Hf₂NiRuSb₂ (No. 122)
functional: DFT (r2SCAN)
number of electrons in occupied 5s states per Sb atom: 1.5
centre of gravity of the occupied Sb 5s states with respect to the top of the valence band: -10.30 eV
number of electrons in occupied 5p states per Sb atom: 3.6
centre of gravity of the occupied Sb 5p states with respect to the top of the valence band: -3.75 eV

HfInH (No. 187)
functional: DFT (r2SCAN)
number of electrons in occupied 1s states per H atom: 1.1
centre of gravity of the occupied H 1s states with respect to the Fermi energy: -6.46 eV

MgCo₆As₃P (No. 38)
functional: DFT (r2SCAN)
number of electrons in occupied 3p states per P atom: 3.8
centre of gravity of the occupied P 3p states with respect to the Fermi energy: -5.20 eV

CuAgAu₁₄ (No. 38)
functional: DFT (r2SCAN)
number of electrons in occupied 3d states per Cu atom: 9.8
centre of gravity of the occupied Cu 3d states with respect to the Fermi energy: -2.12 eV
number of electrons in occupied 4d states per Ag atom: 9.9
centre of gravity of the occupied Ag 4d states with respect to the Fermi energy: -4.55 eV
number of electrons in occupied 5d states per Au atom: 9.8
centre of gravity of the occupied Au 5d states with respect to the Fermi energy: -4.25 eV

Na₆Sn₂Se₇ (No. 15)
functional: r²SCAN+rVV10
number of electrons in occupied 5s states per Sn atom: 1.2
centre of gravity of the occupied Sn 5s states with respect to the top of the valence band: -7.64 eV
number of electrons in occupied 5p states per Sn atom: 2.1
number of electrons in occupied 4p states per Se atom: 4.9
centre of gravity of the occupied Se 4p states with respect to the top of the valence band: -1.38 eV

Pd₅Pt₂Au (No. 12)
functional: DFT (r2SCAN)
number of electrons in occupied 4d states per Pd atom: 9.2
centre of gravity of the occupied Pd 4d states with respect to the Fermi energy: -2.59 eV
number of electrons in occupied 5d states per Pt atom: 9.0
centre of gravity of the occupied Pt 5d states with respect to the Fermi energy: -2.73 eV
number of electrons in occupied 5d states per Au atom: 9.7
centre of gravity of the occupied Au 5d states with respect to the Fermi energy: -4.19 eV

MoFe5Pt6 (Immm)
functional: DFT (r2SCAN)
number of electrons in occupied 4d states per Mo atom: 5.2
centre of gravity of the occupied Mo 4d states with respect to the Fermi energy: -3.38 eV
number of electrons in occupied 3d states per Fe atom: 6.5
centre of gravity of the occupied Fe 3d states with respect to the Fermi energy: -3.30 eV
number of electrons in occupied 5d states per Pt atom: 9.0
centre of gravity of the occupied Pt 5d states with respect to the Fermi energy: -4.05 eV

cubic antiperovskite Ca₃AsN
functional: DFT (r2SCAN)
number of electrons in occupied 4s states per As atom: 1.8
centre of gravity of the occupied As 4s states with respect to the top of the valence band: -9.83 eV
number of electrons in occupied 4p states per As atom: 4.9
centre of gravity of the occupied As 4p states with respect to the top of the valence band: -1.80 eV
number of electrons in occupied 2p states per N atom: 5.0
centre of gravity of the occupied N 2p states with respect to the top of the valence band: -1.60 eV

CoCr₂Te₄ (No. 12)
functional: DFT (r2SCAN)
number of electrons in occupied 3d states per Co atom: 7.9
centre of gravity of the occupied Co 3d states with respect to the Fermi energy: -1.65 eV
number of electrons in occupied 3d states per Cr atom: 4.9
centre of gravity of the occupied Cr 3d states with respect to the Fermi energy: -2.17 eV
number of electrons in occupied 5s states per Te atom: 1.8
centre of gravity of the occupied Te 5s states with respect to the Fermi energy: -11.48 eV

Mg₂NiAu (No. 123)
functional: DFT (r2SCAN)
number of electrons in occupied 3d states per Ni atom: 9.1
centre of gravity of the occupied Ni 3d states with respect to the Fermi energy: -1.41 eV
number of electrons in occupied 5d states per Au atom: 9.8
centre of gravity of the occupied Au 5d states with respect to the Fermi energy: -5.41 eV

Sc₆Ni₅Sn (No. 65)
functional: DFT (r2SCAN)
number of electrons in occupied 5p states per Sn atom: 3.4
centre of gravity of the occupied Sn 5p states with respect to the Fermi energy: -3.03 eV

YMgAg (No. 62)
functional: DFT (r2SCAN)
number of electrons in occupied 4d states per Y atom: 2.3
centre of gravity of the occupied Y 4d states with respect to the Fermi energy: -1.62 eV
number of electrons in occupied 4d states per Ag atom: 9.8
centre of gravity of the occupied Ag 4d states with respect to the Fermi energy: -5.42 eV